PbCdSe$_{2}$ (R$\bar{3}$m) was studied in SevenNet-l3i5 (machine-learned potential), where its unit-cell volume (hexagonal axes, Z = 3) equals 319.7 Å³.
CdIn$_{4}$Sb$_{4}$S (R3m) was studied in HSE06 hybrid DFT, where its unit cell volume (hexagonal axes) equals 999.9 Å³ and its number of formula units Z equals 3.
Within GGA-PBEsol, CuInSe2 (P-4m2) is found to have a unit-cell volume of 96.31 Å³, a number of atoms in the cell of 4 and a volume per atom of 24.08 Å³.
Within r2SCAN meta-GGA, BaSn3 (Pm-3m) is found to have a unit cell volume (Z = 1) of 122.6 Å³ and a volume per atom of 30.66 Å³.
Within GGA-PBEsol, Sc$_{4}$GaAl$_{3}$N$_{8}$ (Pm) is found to have a unit cell volume of 160.0 Å³ and a number of formula units Z of 1.
Within GGA-PBEsol, In$_{5}$AlP$_{5}$Sb (P3m1) is found to have a cell volume V (Z = 1) of 310.9 Å³.
Within PET-OMAD-S (machine-learned potential), Ti$_{2}$Sn (P6$_{3}$/mmc) is found to have a conventional cell volume (6 atoms) of 106.0 Å³.
Pt$_{6}$Cu$_{5}$As (Immm) was studied in r2SCAN meta-GGA, where its volume of the unit cell (Z = 2) equals 330.0 Å³.
Pa$_{3}$Ir (Pm$\bar{3}$m) was studied in GGA-PBE, where its unit cell volume (Z = 1) equals 90.28 Å³ and its volume per atom equals 22.57 Å³.
Tl$_{2}$PbZn$_{2}$S$_{4}$ (C2/m) was studied in GGA-PBEsol, where its unit-cell volume (18 atoms) equals 432.9 Å³.
NiAg$_{8}$ (I4/mmm) was studied in MACE-MPA-0 (machine-learned potential), where its unit cell volume (18 atoms) equals 310.2 Å³.
Within r2SCAN meta-GGA, NiCu$_{3}$Ga (Cm) is found to have a unit cell volume (10 atoms) of 116.9 Å³.
Within r2SCAN meta-GGA, NaTa$_{12}$Nb$_{4}$W$_{5}$Te$_{2}$ (P4/mmm) is found to have a volume of the unit cell (24 atoms) of 440.2 Å³.
BaLuO$_{6}$Br (P312) was studied in vdW-DF2, where its unit cell volume (9 atoms) equals 153.1 Å³.
Within HSE06 hybrid DFT, CaMgAu$_{2}$ (P4/mmm) is found to have a cell volume V (Z = 1) of 84.02 Å³.
Li$_{4}$HgSn$_{3}$F$_{18}$ (R$\bar{3}$) was studied in r²SCAN+rVV10, where its cell volume (hexagonal axes) equals 908.7 Å³, its number of atoms in the cell equals 78 and its volume per atom equals 11.65 Å³.
Within HSE06 hybrid DFT, TlFe(BO$_{3}$)$_{2}$ (R$\bar{3}$) is found to have a volume of the unit cell (hexagonal axes) of 303.9 Å³ and a number of formula units Z of 3.
ScGaO3 (R32) was studied in GGA-PBEsol, where its unit cell volume (hexagonal axes, Z = 6) equals 319.3 Å³.
Within r²SCAN+rVV10, Cs$_{2}$LaNpSe$_{4}$ (P$\bar{3}$m1) is found to have a volume of the unit cell (8 atoms) of 278.3 Å³ and a volume per atom of 34.79 Å³.
CFN (Imm2) was studied in rVV10, where its volume of the conventional unit cell equals 92.74 Å³, its number of formula units Z equals 2 and its volume per atom equals 15.46 Å³.
H8TiN2F6 (P-3m1) was studied in rev-vdW-DF2, where its cell volume V (Z = 1) equals 141.7 Å³.
Ba2UCdO6 (Fm-3m) was studied in MACE-MPA-0 (machine-learned potential), where its unit cell volume equals 672.1 Å³, its number of formula units Z equals 4 and its volume per atom equals 16.80 Å³.
NbSi$_{4}$C$_{5}$ (P3m1) was studied in vdW-DF-cx, where its volume of the conventional unit cell (10 atoms) equals 111.5 Å³.
Within r2SCAN meta-GGA, NaLiSc$_{2}$F$_{8}$ (Cmmm) is found to have a volume of the unit cell of 302.6 Å³ and a number of formula units Z of 2.
Within r2SCAN meta-GGA, LuAlF6 (Fm-3m) is found to have a cell volume of 489.3 Å³, a number of formula units Z of 4 and a volume per atom of 15.29 Å³.
pyrite-type platinum diphosphide (Pa$\bar{3}$) was studied in GGA-PBEsol, where its volume of the unit cell equals 184.6 Å³ and its number of formula units Z equals 4.
Within DFT-LDA, MnGeS4 (C2/m) (remark: doubtful: it relaxed to a cell whose proportions differ from the given one's by over 8%) is found to have a unit-cell volume (Z = 2) of 201.6 Å³.
Within HSE06 hybrid DFT, AlGa$_{5}$PAs$_{2}$Sb$_{3}$ (Cm) is found to have a unit cell volume (24 atoms) of 607.6 Å³.
Within r2SCAN meta-GGA, CaBi$_{2}$SiO$_{6}$ (P$\bar{1}$) is found to have a cell volume of 288.8 Å³, a number of formula units Z of 2 and a volume per atom of 14.44 Å³.
Within HISS, TaPd5 (C2/m) is found to have a cell volume (Z = 2) of 180.2 Å³.
BF$_{2}$ (P2$_{1}$/c) was studied in rev-vdW-DF2 (remark: doubtful: two programs disagree under rev-vdW-DF2), where its cell volume V equals 155.8 Å³ and its number of atoms in the cell equals 12.
MnP-type platinum monogermanide was studied in MACE-MPA-0 (machine-learned potential), where its cell volume (Z = 4) equals 134.2 Å³.